Within r2SCAN meta-GGA, the (0001) facet of NiPt2O6 (nickel platinum oxide) [P-31m] (outermost layer 3 O, subsurface 2 Pt and, on the other side, outermost layer Ni, subsurface 3 O) is found to have a mean surface energy of 0.74 J/m² and a mean tensile surface stress averaged over directions of -1.2 N/m.